Computed values

Calculations on Ni8SiAs2 [C2/m] with r2SCAN meta-GGA yield an interband part of Im ε(ω) at a photon energy of 0.5 eV of 86, an interband part of Im ε(ω) at a photon energy of 0.75 eV of 48, an interband part of Im ε(ω) at a photon energy of 1 eV of 35, an interband part of Im ε(ω) at a photon energy of 1.25 eV of 31, an interband part of Im ε(ω) at a photon energy of 1.5 eV of 27 and an interband part of Im ε(ω) at a photon energy of 2 eV of 17. With r2SCAN meta-GGA, we obtain for Sc3NiRh [P21/m] an interband part of Im ε(ω) at a photon energy of 0.5 eV of 79, an interband part of Im ε(ω) at a photon energy of 0.75 eV of 48, an interband part of Im ε(ω) at a photon energy of 1 eV of 33, an interband part of Im ε(ω) at a photon energy of 1.25 eV of 28, an interband part of Im ε(ω) at a photon energy of 1.5 eV of 23 and an interband part of Im ε(ω) at a photon energy of 2 eV of 18. With r2SCAN meta-GGA, we obtain for Mn2Co6C [Fm-3m] an interband part of Im ε(ω) at a photon energy of 3 eV of 19 and an interband part of Im ε(ω) at a photon energy of 5 eV of 7.6. Calculations on La2YAg2 [P21/m] with r2SCAN meta-GGA yield an interband part of Im ε(ω) at a photon energy of 0.5 eV of 81, an interband part of Im ε(ω) at a photon energy of 0.75 eV of 59, an interband part of Im ε(ω) at a photon energy of 1 eV of 41, an interband part of Im ε(ω) at a photon energy of 1.25 eV of 34, an interband part of Im ε(ω) at a photon energy of 1.5 eV of 27 and an interband part of Im ε(ω) at a photon energy of 2 eV of 18. With r2SCAN meta-GGA, we obtain for TiTaNbMo [Imm2] an interband part of Im ε(ω) at a photon energy of 0.5 eV of 99, an interband part of Im ε(ω) at a photon energy of 0.75 eV of 59, an interband part of Im ε(ω) at a photon energy of 1 eV of 44, an interband part of Im ε(ω) at a photon energy of 1.25 eV of 34, an interband part of Im ε(ω) at a photon energy of 1.5 eV of 31 and an interband part of Im ε(ω) at a photon energy of 2 eV of 20. Calculations on CrMnCoGa [F-43m] with r2SCAN meta-GGA yield an interband part of Im ε(ω) at a photon energy of 0.5 eV of 14, an interband part of Im ε(ω) at a photon energy of 0.75 eV of 4.2, an interband part of Im ε(ω) at a photon energy of 1 eV of 5.6, an interband part of Im ε(ω) at a photon energy of 1.25 eV of 11, an interband part of Im ε(ω) at a photon energy of 1.5 eV of 16 and an interband part of Im ε(ω) at a photon energy of 2 eV of 17. Calculations on TaZn8 [I4/mmm] with r2SCAN meta-GGA yield an interband part of Im ε(ω) at a photon energy of 3 eV of 26 and an interband part of Im ε(ω) at a photon energy of 5 eV of 7.5. Calculations on YAu6Sn [C2/m] with r2SCAN meta-GGA yield an interband part of Im ε(ω) at a photon energy of 0.5 eV of 55, an interband part of Im ε(ω) at a photon energy of 0.75 eV of 78, an interband part of Im ε(ω) at a photon energy of 1 eV of 66, an interband part of Im ε(ω) at a photon energy of 1.25 eV of 57, an interband part of Im ε(ω) at a photon energy of 1.5 eV of 41 and an interband part of Im ε(ω) at a photon energy of 2 eV of 23. With r2SCAN meta-GGA, we obtain for Cu4Au3Ga [Immm] an interband part of Im ε(ω) at a photon energy of 3 eV of 9.7 and an interband part of Im ε(ω) at a photon energy of 5 eV of 5.4. With r2SCAN meta-GGA, we obtain for Ca8AgSn2 [C2/m] an interband part of Im ε(ω) at a photon energy of 3 eV of 7.3 and an interband part of Im ε(ω) at a photon energy of 5 eV of 3.8. Calculations on Y3Mg3IrZn2 [P-62m] with r2SCAN meta-GGA yield an interband part of Im ε(ω) at a photon energy of 3 eV of 9.5 and an interband part of Im ε(ω) at a photon energy of 5 eV of 6.6. With r2SCAN meta-GGA, we obtain for MgWRh6 [P4/mmm] an interband part of Im ε(ω) at a photon energy of 0.5 eV of 70, an interband part of Im ε(ω) at a photon energy of 0.75 eV of 59, an interband part of Im ε(ω) at a photon energy of 1 eV of 56, an interband part of Im ε(ω) at a photon energy of 1.25 eV of 55, an interband part of Im ε(ω) at a photon energy of 1.5 eV of 52 and an interband part of Im ε(ω) at a photon energy of 2 eV of 42. With r²SCAN+rVV10, we obtain for Hg3Te2Se [Imm2] an interband part of Im ε(ω) at a photon energy of 3 eV of 7.2 and an interband part of Im ε(ω) at a photon energy of 5 eV of 7.3. Calculations on ScRhSb2 [P-3m1] with r2SCAN meta-GGA yield an interband part of Im ε(ω) at a photon energy of 3 eV of 14 and an interband part of Im ε(ω) at a photon energy of 5 eV of 11. Calculations on Ti5Sn3As [P63/mcm] with r2SCAN meta-GGA yield an interband part of Im ε(ω) at a photon energy of 0.5 eV of 49, an interband part of Im ε(ω) at a photon energy of 0.75 eV of 37, an interband part of Im ε(ω) at a photon energy of 1 eV of 32, an interband part of Im ε(ω) at a photon energy of 1.25 eV of 30, an interband part of Im ε(ω) at a photon energy of 1.5 eV of 23 and an interband part of Im ε(ω) at a photon energy of 2 eV of 16. With r2SCAN meta-GGA, we obtain for Y2NiIr [Fm-3m] an interband part of Im ε(ω) at a photon energy of 0.5 eV of 43, an interband part of Im ε(ω) at a photon energy of 0.75 eV of 40, an interband part of Im ε(ω) at a photon energy of 1 eV of 32, an interband part of Im ε(ω) at a photon energy of 1.25 eV of 17, an interband part of Im ε(ω) at a photon energy of 1.5 eV of 12 and an interband part of Im ε(ω) at a photon energy of 2 eV of 9.5.